| compound | symmetry | system | method | remark | result |
|---|---|---|---|---|---|
| Au1 Sc5 Zn4 | P4/mmm | - | r2SCAN | - | E above hull 3 meV/atom; cohesive energy 3.45 eV per atom; density of states at the Fermi level 0.71 per eV per atom; γ_bare 16.7 mJ/(mol K²); crystal density 6.09 g/cm^3; formation energy per atom including spin-orbit coupling -0.510 eV per atom |
| TiVCo | Cmcm | - | r2SCAN | - | E above hull 43 meV/atom; cohesive energy 4.92 eV per atom; density of states at the Fermi level 0.72 per eV per atom; γ_bare 5.07 mJ/(mol K²); crystal density 6.56 g/cm^3 |
| C1 Cr2 La1 Si2 | P4/mmm | uniaxial [001] strain of -1% | PBEsol+DMFT | - | electronic specific-heat coefficient γ 18.912 mJ/(mol K²) |
| Au2 Ca8 Pt1 | C2/m | - | r2SCAN | - | E above hull 50 meV/atom; cohesive energy 3.20 eV per atom; density of states at the Fermi level 0.64 per eV per atom; γ_bare 16.6 mJ/(mol K²); crystal density 4.01 g/cm^3; formation energy per atom including spin-orbit coupling -0.547 eV per atom |
| Sb1 Zn1 Zr4 | P4/mcc | - | r2SCAN | - | E above hull 102 meV/atom; cohesive energy 4.88 eV per atom; density of states at the Fermi level 0.84 per eV per atom; γ_bare 11.82 mJ/(mol K²); crystal density 7.13 g/cm^3; formation energy per atom including spin-orbit coupling -0.417 eV per atom |
| Co6 V7 | R-3m | - | r2SCAN | - | E above hull 73 meV/atom; cohesive energy 4.78 eV per atom; density of states at the Fermi level 0.99 per eV per atom; γ_bare 30.2 mJ/(mol K²); crystal density 7.74 g/cm^3 |
| Ga1 N2 Ti3 | P6_3/mmc | - | r²SCAN, harmonic | - | r2SCAN ratio of the top to the bottom of the first phonon gap (1 if gapless) 1.36; ZPVE (r²SCAN) 63.0 meV/atom; vibrational entropy S_vib at 298 K (r2SCAN) 114.6 J/(mol K) |
| Al12 Ir1 Y4 | Im-3m | - | r2SCAN | - | E above hull 32 meV/atom; cohesive energy 4.51 eV per atom; density of states at the Fermi level 0.27 per eV per atom; γ_bare 10.7 mJ/(mol K²); crystal density 4.54 g/cm^3; formation energy per atom including spin-orbit coupling -0.584 eV per atom |
| In1 Ru1 Sc1 (110) | I4mm | 4.7 Å slab | PBEsol+DMFT | - | electronic specific-heat coefficient γ 7.302 mJ/(mol K²) |
| Ge3 La5 | I4/mcm | - | r2SCAN | - | E above hull 44 meV/atom; cohesive energy 4.73 eV per atom; density of states at the Fermi level 0.90 per eV per atom; γ_bare 16.96 mJ/(mol K²); crystal density 6.49 g/cm^3 |
| amorphous Hf67Lu18Ta9La6 oxide | - | - | r²SCAN+rVV10 | a learned potential made the glass | S_vib at T = 300 K 2.55 k_B per atom; zero-point vibrational energy 65.4 meV/atom |
| Cr1 P1 | I4_1md | in the unit cell of VP | PBEsol+DMFT | - | electronic specific-heat coefficient γ 8.450 mJ/(mol K²) |